Computed values

MgZn2V3O8 in C2/m by r²SCAN+U → elastic constant (C44) 68.4 GPa, elastic constant (C55) 64.2 GPa, elastic constant (C66) 21.1 GPa, elastic constant (C15) -21.1 GPa, elastic constant (C25) 16.8 GPa, elastic constant (C35) 1.4 GPa
Y2Co2IrB6 in Cmmm by r2SCAN → elastic constant (C44) 150 GPa, elastic constant (C55) 161 GPa, elastic constant (C66) 148 GPa
K2MgCr2O8·2H2O in P-1 by r2SCAN → elastic constant (C11) 94.3 GPa, elastic constant (C12) 31.3 GPa, elastic constant (C13) 18.1 GPa, elastic constant (C22) 80.3 GPa, elastic constant (C23) 22.6 GPa, elastic constant (C33) 77.4 GPa
Ga9HfZr2 in P4/mmm, tetragonal by r2SCAN → elastic constant (C11) 148 GPa, elastic constant (C12) 82.0 GPa, elastic constant (C13) 84.5 GPa, elastic constant (C33) 143 GPa, elastic constant (C44) 39.0 GPa, elastic constant (C66) 40.9 GPa
IrMg2Sn in P63/mmc, hexagonal by r2SCAN → elastic constant (C11) 207 GPa, elastic constant (C12) 118 GPa, elastic constant (C13) 44.5 GPa, elastic constant (C33) 145 GPa, elastic constant (C44) 44.6 GPa
CuKO4P in P21, monoclinic by r2SCAN → elastic constant (C44) 23.5 GPa, elastic constant (C55) 25.5 GPa, elastic constant (C66) 35.2 GPa, elastic constant (C15) -5.0 GPa, elastic constant (C25) -12.1 GPa, elastic constant (C35) -1.2 GPa
AuMnPd14 in P4/mmm, tetragonal by r2SCAN → elastic constant (C11) 269 GPa, elastic constant (C12) 102 GPa, elastic constant (C13) 158 GPa, elastic constant (C33) 217 GPa, elastic constant (C44) 78.4 GPa, elastic constant (C66) 32.1 GPa
beta-B4O7Sn by r2SCAN → elastic constant (C11) 298 GPa, elastic constant (C12) 69.7 GPa, elastic constant (C13) 52.5 GPa, elastic constant (C22) 332 GPa, elastic constant (C23) 45.1 GPa, elastic constant (C33) 353 GPa
Sc2Zr3Zn2 in R3m by r2SCAN → elastic constant (C11) 155 GPa, elastic constant (C12) 52.3 GPa, elastic constant (C13) 45.1 GPa, elastic constant (C33) 173 GPa, elastic constant (C44) 36.5 GPa, elastic constant (C14) 16.4 GPa
Ni3PtSi4 in Pm by r2SCAN → elastic constant (C11) 302 GPa, elastic constant (C12) 161 GPa, elastic constant (C13) 109 GPa, elastic constant (C22) 251 GPa, elastic constant (C23) 147 GPa, elastic constant (C33) 266 GPa
CuGaLaNi in R3m, rhombohedral by r2SCAN → elastic constant (C11) 159 GPa, elastic constant (C12) 67.5 GPa, elastic constant (C13) 55.6 GPa, elastic constant (C33) 116 GPa, elastic constant (C44) 22.2 GPa, elastic constant (C14) -5.1 GPa
AgAsO6Sb in C2/c, monoclinic by r2SCAN → elastic constant (C46) -4.4 GPa
MgV4O10·4H2O in P-1, triclinic by r²SCAN+U → elastic constant (C24) 17.0 GPa, elastic constant (C25) 1.6 GPa, elastic constant (C26) -6.0 GPa, elastic constant (C34) 18.4 GPa, elastic constant (C35) 1.4 GPa, elastic constant (C36) 0.3 GPa
As2HfMnO8 in I-4m2, tetragonal by r²SCAN+U → elastic constant (C11) 273 GPa, elastic constant (C12) 64.7 GPa, elastic constant (C13) 120 GPa, elastic constant (C33) 380 GPa, elastic constant (C44) 75.0 GPa, elastic constant (C66) 33.4 GPa
MgRh4ZnZr2 in R-3m, rhombohedral by r2SCAN → elastic constant (C11) 275 GPa, elastic constant (C12) 130 GPa, elastic constant (C13) 122 GPa, elastic constant (C33) 281 GPa, elastic constant (C44) 64.9 GPa, elastic constant (C14) -9.8 GPa
C26H24MnN6O2S2 in P-1, triclinic by r²SCAN+rVV10 → elastic constant (C24) 4.7 GPa, elastic constant (C25) 1.9 GPa, elastic constant (C26) 1.3 GPa, elastic constant (C34) 9.8 GPa, elastic constant (C35) 3.2 GPa, elastic constant (C36) 4.4 GPa
C20H22Br2N2O2 in P-1 by r²SCAN+rVV10 → elastic constant (C11) 16.0 GPa, elastic constant (C12) 10.4 GPa, elastic constant (C13) 10.0 GPa, elastic constant (C22) 21.2 GPa, elastic constant (C23) 17.6 GPa, elastic constant (C33) 32.2 GPa
Ge2Mg4PtRu in P-6m2, hexagonal by r2SCAN → elastic constant (C11) 217 GPa, elastic constant (C12) 111 GPa, elastic constant (C13) 39.6 GPa, elastic constant (C33) 134 GPa, elastic constant (C44) 57.0 GPa
C22H19NOSe in P1, triclinic by r²SCAN+rVV10 → elastic constant (C45) 0.2 GPa, elastic constant (C46) 0.3 GPa, elastic constant (C56) -0.1 GPa
Au3Pd4Ti2 in C2/m, monoclinic by r2SCAN → elastic constant (C44) 92.7 GPa, elastic constant (C55) 57.2 GPa, elastic constant (C66) 87.9 GPa, elastic constant (C15) 14.5 GPa, elastic constant (C25) 3.0 GPa, elastic constant (C35) -21.9 GPa
Cu3Ag in Pmmm by r2SCAN → elastic constant (C44) 85.9 GPa, elastic constant (C55) 46.0 GPa, elastic constant (C66) 81.6 GPa
IrSi64 in R-3m, rhombohedral by r2SCAN → elastic constant (C11) 188 GPa, elastic constant (C12) 60.9 GPa, elastic constant (C13) 44.1 GPa, elastic constant (C33) 200 GPa, elastic constant (C44) 53.1 GPa, elastic constant (C14) -15.5 GPa
Nb3O24P6Rh in R3, rhombohedral by r2SCAN → elastic constant (C15) 1.1 GPa
FeGe2Hf2 in C2/m, monoclinic by r2SCAN → elastic constant (C11) 244 GPa, elastic constant (C12) 130 GPa, elastic constant (C13) 54.2 GPa, elastic constant (C22) 225 GPa, elastic constant (C23) 100 GPa, elastic constant (C33) 279 GPa
Sr2Cu3ZnGe4 in P-4m2 by r2SCAN → elastic constant (C11) 128 GPa, elastic constant (C12) 39.2 GPa, elastic constant (C13) 58.7 GPa, elastic constant (C33) 125 GPa, elastic constant (C44) 46.4 GPa, elastic constant (C66) 38.7 GPa
C12H18N4 in P21/c, monoclinic by r²SCAN+rVV10 → elastic constant (C46) -2.6 GPa
AgCs2H6Rh in P-3m1, trigonal by r2SCAN → elastic constant (C11) 30.9 GPa, elastic constant (C12) 12.9 GPa, elastic constant (C13) 1.8 GPa, elastic constant (C33) 114 GPa, elastic constant (C44) 2.6 GPa, elastic constant (C14) -0.6 GPa
In3Sr3Zn2 in Cmcm, orthorhombic by r2SCAN → elastic constant (C44) 18.7 GPa, elastic constant (C55) 31.2 GPa, elastic constant (C66) 22.0 GPa
Cs2Mo7O22 in C2/c, monoclinic by r2SCAN → elastic constant (C44) 24.2 GPa, elastic constant (C55) 17.9 GPa, elastic constant (C66) 19.4 GPa, elastic constant (C15) 9.8 GPa, elastic constant (C25) 0.1 GPa, elastic constant (C35) 18.7 GPa
CuZn5 in Cm, monoclinic by r2SCAN → elastic constant (C44) 56.8 GPa, elastic constant (C55) 62.0 GPa, elastic constant (C66) 65.9 GPa, elastic constant (C15) -4.7 GPa, elastic constant (C25) -1.2 GPa, elastic constant (C35) -13.2 GPa
Ba2Sb2Sr in P21/c, monoclinic by r²SCAN+rVV10 → elastic constant (C44) 9.8 GPa, elastic constant (C55) 7.1 GPa, elastic constant (C66) 4.7 GPa, elastic constant (C15) 0.5 GPa, elastic constant (C25) -1.4 GPa, elastic constant (C35) 0.3 GPa
Co4Si2Zr in P42/mnm, tetragonal by r2SCAN → elastic constant (C11) 241 GPa, elastic constant (C12) 198 GPa, elastic constant (C13) 122 GPa, elastic constant (C33) 253 GPa, elastic constant (C44) 109 GPa, elastic constant (C66) 94.8 GPa